r²SCAN predicts that Gd7YO12 [I212121] has an O 2p orbital occupancy per atom of 4.9 and a barycentre of the filled part of the O 2p band referenced to the valence band edge E_v of -1.59 eV.
r2SCAN+rVV10 gives C14H9LaN2O10 [P-1, no. 2] a La 4f orbital occupancy per atom of 0.2, a barycentre of the filled part of the La 4f band referenced to the valence band edge E_v of -2.04 eV, a C 2p orbital occupancy per atom of 2.4, a barycentre of the filled part of the C 2p band referenced to the valence band edge E_v of -5.07 eV, an O 2p orbital occupancy per atom of 4.7 and a barycentre of the filled part of the O 2p band referenced to the valence band edge E_v of -2.95 eV.